With r2SCAN, we obtain for ThCr2Si2-type BaRh2As2 (I4/mmm) a specific heat at 300 K of 0.251 J/(g K).
Calculations on a sheet of VSe5 (Cmcm) (1 layer) with HSE06+D3(BJ) yield a magnetic moment of 0.2 μB/atom.
With r2SCAN+rVV10, we obtain for anti-Ruddlesden-Popper Ca4Sb2O a highest phonon frequency of 431 cm-1, a highest longitudinal phonon frequency at gamma of 400 cm-1, a mean phonon frequency of 175 cm-1, a Debye temperature of the mean phonon frequency of 335 K, a widest phonon gap of 12 cm-1 and a zero point energy of 32.5 meV/atom.
Calculations on Sb_Co in cobalt metaborate (CoB2O4) (C2/c) (25% Sb) with r2SCAN (remark: not the ground state) yield a calculated gap between filled and empty levels of 0.894 eV.